trigonal Ta2Si4O13 [P321] | DFT (r2SCAN) (remark: with a line 100% as strong at 902 cm⁻¹) | strongest infrared line between 770 and 1250 cm⁻¹ 936 cm⁻¹